DFT results

| Compound | Space group | Theory | Remark | net spin moment [μB/atom] |
|---|---|---|---|---|
| LiMgVO4 | Cmcm | r2SCAN | - | 0.0 |
| Ac₂CoNiO₆ | P4/mmm | r2SCAN | - | 0.3 |
| Na₃FeO₄ (sodium ferrate(V)) | C2/m | r2SCAN+U | the magnetic order is undecided | 0.4 |
| Sc2FeH2 | I4/mmm | r2SCAN | - | 0.0 |
| Cl₉Ge₃KRb₂ | P3c1 | r2SCAN+rVV10 | - | 0.0 |
| GaLiMg₄O₆ | Fmmm | HSE06 | - | 0.0 |
| CsKSr2Cl6 | Pmmn | r2SCAN+rVV10 | - | 0.0 |
| CaCdSn2O6 | R3 | HSE06 | - | 0.0 |
| GaNa₅O₄ | P4̄m2 | r2SCAN | - | 0.0 |
| Mg2HfSe4 | Fd-3m | r2SCAN+rVV10 | - | 0.0 |
| Y2MnMoO6 | P21/c | r2SCAN+U | - | 0.3 |
| SrTeO₃ (strontium tellurite) | Ama2 | r2SCAN | - | 0.0 |
| LiHf2Mn3P3 | Amm2 | PBEsol | - | 0.2 |
| Al₂CTe | I4̄2d | r2SCAN+rVV10 | - | 0.0 |
| Gd3BO6 | Cmc21 | PBE | - | 0.0 |
| Ca2IrH6 | Fm-3m | HSE06 | - | 0.0 |